Simulation summary

| formula | symmetry | functional | remark | result |
|---|---|---|---|---|
| CsRbZnPb | Pnma | DFT-HSE06 | - | conventional cell volume (Z = 4) 704.5 Å³ |
| monoclinic In3Se4 | No. 12 | MACE-MPA-0 (machine-learned potential) | - | unit cell volume (Z = 2) 380.3 Å³ |
| cubic Ba2IrO6 | No. 225 | MS-PBEl | - | unit cell volume (Z = 4) 566.4 Å³; volume per atom 15.73 Å³ |
| triclinic TiMo5 | No. 2 | DFT-PBEsol | - | unit-cell volume (Z = 1) 91.61 Å³ |
| rhombohedral InBiTe2 | No. 166 | PET-OMAD-S+D3(BJ) (machine-learned potential) | - | unit cell volume (hexagonal axes) 359.5 Å³; number of atoms in the cell 12; volume per atom 29.96 Å³ |
| hexagonal Ti3Ag | No. 194 | EAM (force field) | - | unit cell volume 143.7 Å³; number of formula units Z 2; volume per atom 17.96 Å³ |
| cubic Sc4Au4Sn3Ge | No. 215 | PET-OMat-S (machine-learned potential) | - | cell volume V 269.4 Å³; number of formula units Z 1 |
| cubic MgErCu2 | No. 225 | DFT-r2SCAN | not the ground state | cell volume V 282.4 Å³; number of atoms in the cell 16 |
| rhombohedral Pd4ZnO8 | No. 166 | DFT-r2SCAN | - | volume of the unit cell (hexagonal axes, Z = 3) 486.1 Å³ |
| orthorhombic RuFeIr4 | No. 47 | MACE-MPA-0 (machine-learned potential) | - | unit cell volume (Z = 1) 84.17 Å³ |
| hexagonal Sc8CoAl3 | No. 186 | DFT-r2SCAN | - | unit cell volume 496.3 Å³; number of formula units Z 2 |
| tetragonal NbMoAg2Al4 | No. 115 | HSE12s | - | unit cell volume (Z = 1) 127.9 Å³; volume per atom 15.99 Å³ |
| cubic Li2PtSn | No. 216 | r2SCAN+rVV10 | - | cell volume 248.0 Å³; number of formula units Z 4 |
| monoclinic C22H14N2 | No. 14 | MACE-MPA-0+D3(BJ) (machine-learned potential) | - | volume of the unit cell 714.1 Å³; number of atoms in the cell 76 |
| Fe2NiPd | P4/mmm | DFT-r2SCAN | - | unit-cell volume (4 atoms) 49.84 Å³ |
| tetragonal KLi2SbSe4 | No. 121 | DFT-r2SCAN | - | cell volume (16 atoms) 439.6 Å³ |